First-principles data

* TiPdSi [Pnma]: PET-OMAD-S+D3(BJ) (machine-learned potential) volume of the conventional unit cell (Z = 4) 167.1 Å³, volume per atom 13.92 Å³
* Cs2 O3 Pb1 [Cmcm]: r2SCAN volume of the conventional unit cell 543.4 Å³, number of atoms in the cell 24
* Hg1 Li2 Mn6 O12 [P-3]: PBE+U unit cell volume (21 atoms) 218.4 Å³
* Al8 Ga1 Pd2 [C2/m]: r2SCAN unit cell volume (Z = 2) 352.0 Å³, volume per atom 16.00 Å³
* Cd1 Sn3 Sr2 [Cm]: MACE-MPA-0 (machine-learned potential) conventional cell volume (Z = 2) 370.9 Å³, volume per atom 30.91 Å³
* La2AuZn3 [Pmm2]: r2SCAN cell volume (Z = 1) 138.6 Å³, volume per atom 23.11 Å³
* LuTi2S4I [P4/mmm]: PBE unit cell volume 202.5 Å³, number of atoms in the cell 8, volume per atom 25.31 Å³
* MoCu2 [I4/mmm]: optB88-vdW unit-cell volume (6 atoms) 79.33 Å³, volume per atom 13.22 Å³
* hexagonal phosphoric anhydride [R3c]: r2SCANh unit cell volume (hexagonal axes) 1449 Å³, number of atoms in the cell 84
* Mn2FeSn [Cmcm]: PET-OMat-S (machine-learned potential) cell volume 233.9 Å³, number of atoms in the cell 16
* Mg1 O12 Si2 Sn2 Zn3 [R3]: PBEsol cell volume (hexagonal axes) 610.8 Å³, number of formula units Z 3
* O9 Pb3 Ti1 Zr2 [Cm]: SevenNet-0 (machine-learned potential) unit-cell volume 433.3 Å³, number of atoms in the cell 30